[r²SCAN+rVV10] Cu (001) on an anti-CdI2-structured Ta2C (01−12) substrate: ideal work of separation = 3.54 J/m², interfacial work of adhesion (bounded above by 2γ of the metal) = 3.54 J/m², contact angle = 41.2 deg, interfacial distance = 1.73 Å
[DFT (r2SCAN)] Nd3Tb(PO4)4 in Cm: m_e* along b = 2.2 m_e, m_n* at 15° to the bc-plane normal = 3.0 m_e, m_e* at 15° from c = 3.5 m_e